DFT results

- Ca3Mg5F16 (space group C2/c): r²SCAN+rVV10 magnetic moment 0.00 Bohr magnetons per atom
- La4O4S3 (space group Amm2): HSE06 calculated bandgap 3.39 eV
- TaFeRhGa (space group F-43m): r2SCAN shear modulus G 80.3 GPa, elastic modulus 214 GPa, Poisson ratio 0.33, ρ_calc 12.1 g/cm³, bulk modulus 210 GPa, universal anisotropy index (5G_V/GR + KV/KR − 6) 0.89
- Cu3NbTe2Se2 (space group Cmm2), at 600 K: r²SCAN+rVV10 median mean free path of heat carriers 41 nm, median phonon group velocity (heat-carrying modes) 1.9 km s⁻¹, median τ of heat-carrying phonons 19 ps
- Mg4Ni5Sb4 (space group R3m): r2SCAN absorptive part ε2 of the interband dielectric function averaged from 800 to 2500 nm 15
- RbMnP2O7 (100) (space group P2_1/c), top layer O, then PO and 2 O: r²SCAN+U out-of-plane displacement of outer oxygen atoms (positive away from the slab centre) -0.08 angstrom
- MgYPdAg (space group F-43m): v2-sregTM DOS near EF (about ±0.2 eV) 0.660 states/eV per atom, average Fermi velocity 5.828 10⁵ m/s
- SrInAsO (space group P6_3mc): r2SCAN shear modulus G 31.2 GPa, elastic modulus 79.2 GPa, Poisson ratio 0.27, ρ_calc 5.25 g/cm³, bulk modulus 56.1 GPa, universal anisotropy index (5G_V/GR + KV/KR − 6) 0.14
- Pt2B (space group Fm-3m): r2SCAN mean net atomic charge of Pt from Bader analysis -0.21 e, mean net atomic charge of B from Bader analysis 0.41 e
- VSn2TaTe7Se (space group Pm), at 2 GPa: r²SCAN+D3(BJ) DOS near EF (about ±0.4 eV) 0.468 states/eV per atom
- Y5Ir4Cu (space group P4/mmm): r2SCAN Fermi-level density of states g(EF) in the presence of SOC 0.39 per eV per atom, cohesive energy including spin-orbit coupling 5.72 eV/atom
- TiTa3C4 (space group Pm-3m): the RPA on formation and cohesion (on r²SCAN's orbitals) (remark: from hcp Ti) ACFDT-RPA formation energy -0.823 eV/atom
- FeNiGa2 (space group P4/mmm): r2SCAN Curie temperature 812 K, mean-field ordering temperature 1350 K, θCW 1350 K, bandwidth of the spin-wave dispersion 683 meV
- BaCaIrAgN (space group Imma): MACE-MPA-0 (machine-learned potential) E_form -0.42 eV/atom
- Pd9InGa2 (space group P4/mmm): r2SCAN 11 component of the elastic stiffness tensor in Voigt notation 191 GPa, 12 component of the elastic stiffness tensor in Voigt notation 161 GPa, 13 component of the elastic stiffness tensor in Voigt notation 160 GPa, 33 component of the elastic stiffness tensor in Voigt notation 193 GPa, 44 component of the elastic stiffness tensor in Voigt notation 69.9 GPa, 66 component of the elastic stiffness tensor in Voigt notation 69.8 GPa
- RbAgH2I4 (space group I222): PBEsol calculated bandgap 2.92 eV